Simulation summary

[PBE+D3(BJ)] cubic CdZn3O4 [P-43m, #215]: volume of the conventional unit cell = 103.5 Å³, number of formula units Z = 1, volume per atom = 12.94 Å³
[rVV10] tetragonal Sn3GeO4 [I4mm, #107]: volume of the conventional unit cell (16 atoms) = 285.5 Å³, volume per atom = 17.84 Å³
[r²SCAN] monoclinic La3Bi6Sb2As [C2/m, #12]: volume of the conventional unit cell (24 atoms) = 718.5 Å³, volume per atom = 29.94 Å³
[SevenNet-l3i5+D3(BJ) (machine-learned potential)] tetragonal CdHg4S2Se3 [I-4m2, #119]: volume of the conventional unit cell = 560.0 Å³, number of formula units Z = 2
[GGA-PBE] tetragonal MgSnO2 [P4/nmm, #129]: volume of the conventional unit cell (8 atoms) = 125.8 Å³, volume per atom = 15.73 Å³
[MACE-MPA-0 (machine-learned potential)] Ga7InAs8 [Pm]: volume of the conventional unit cell (16 atoms) = 391.6 Å³
[PET-OMat-S (machine-learned potential)] orthorhombic IrSbS [Pmn21, #31]: volume of the conventional unit cell (6 atoms) = 118.2 Å³, volume per atom = 19.70 Å³
[r²SCAN] tetragonal FePb2 [I4/mcm, #140]: volume of the conventional unit cell (12 atoms) = 275.5 Å³, volume per atom = 22.96 Å³
[r²SCAN] orthorhombic Pr3In2Sn3 [Cmcm, #63]: volume of the conventional unit cell (Z = 4) = 902.7 Å³
[r²SCANh] hexagonal MgZrTe2 [P63/mmc, #194]: volume of the conventional unit cell (Z = 2) = 200.9 Å³
[GGA-PBEsol] cubic AgCuNiIn [F-43m, #216]: volume of the conventional unit cell = 237.0 Å³, number of atoms in the cell = 16
[GGA-PBEsol] wurtzite MgSe [P63mc]: volume of the conventional unit cell = 104.6 Å³, number of atoms in the cell = 4
[PET-MAD-S 1.6 (machine-learned potential)] rhombohedral Mg2CdZn2Te5 [R3m, #160]: volume of the conventional unit cell (hexagonal axes) = 955.5 Å³, number of formula units Z = 3
[GFN1-xTB (tight binding)] Pb3SeTe2 [I4/mmm]: volume of the conventional unit cell = 344.3 Å³, number of formula units Z = 2
[r²SCAN] Nb2Mo2AlC3 [P63mc]: volume of the conventional unit cell = 200.8 Å³, number of formula units Z = 2
[r²SCAN+rVV10] tetragonal Ba2OTe [P4/nmm, #129]: volume of the conventional unit cell (Z = 2) = 253.7 Å³